Simulation summary

Rb7DyFe6O2(PO4)8 [P-1] was studied in r²SCAN+U, where its average Bader volume of Rb equals 26.9 Å^3, its average Bader volume of Dy equals 13.6 Å^3, its average Bader volume of Fe equals 8.3 Å^3, its average Bader volume of P equals 2.8 Å^3 and its average Bader volume of O equals 16.0 Å^3. LiMgInO3 [Imm2] was studied in r2SCAN, where its average Bader volume of Li equals 3.1 Å^3, its average Bader volume of Mg equals 4.6 Å^3, its average Bader volume of In equals 11.1 Å^3 and its average Bader volume of O equals 14.2 Å^3. Within r2SCAN, SrRhCd2 [Cmcm] is found to have an average Bader volume of Sr of 19.8 Å^3, an average Bader volume of Rh of 24.6 Å^3 and an average Bader volume of Cd of 25.1 Å^3. Within r2SCAN, BaGa12O19 [P6_3mc] is found to have an average Bader volume of Ba of 21.2 Å^3, an average Bader volume of Ga of 7.4 Å^3 and an average Bader volume of O of 11.9 Å^3. Within r2SCAN, Tl2P2S6 [Immm] is found to have an average Bader volume of Tl of 30.4 Å^3, an average Bader volume of P of 10.0 Å^3 and an average Bader volume of S of 29.2 Å^3. Within r2SCAN, WMnRuAl [F-43m] is found to have an average Bader volume of W of 15.1 Å^3, an average Bader volume of Mn of 12.9 Å^3, an average Bader volume of Ru of 20.1 Å^3 and an average Bader volume of Al of 5.4 Å^3. Hf3Mn2Au [P4/mmm] was studied in r2SCAN, where its average Bader volume of Hf equals 16.1 Å^3, its average Bader volume of Mn equals 18.3 Å^3 and its average Bader volume of Au equals 24.3 Å^3. EuSiF6 [R-3m] was studied in r2SCAN, where its average Bader volume of Eu equals 17.6 Å^3, its average Bader volume of Si equals 2.3 Å^3 and its average Bader volume of F equals 12.3 Å^3.